{"formula": "ZnPdAu6", "sg": "I4/mmm", "xc": "HSEsol", "unit cell volume (16 atoms) [Å³]": 259.8}
{"formula": "BaCsF3", "sg": "#161", "xc": "hybrid DFT (HSE06)", "unit cell volume (hexagonal axes) [Å³]": 758.4, "number of formula units Z": 6}
{"formula": "RuCoTc2", "sg": "#59", "xc": "DFT (r2SCAN)", "unit cell volume (8 atoms) [Å³]": 103.5, "volume per atom [Å³]": 12.94}
{"formula": "Au3Nb2", "sg": "#71", "xc": "hybrid DFT (HSE06)", "unit cell volume (10 atoms) [Å³]": 172.8}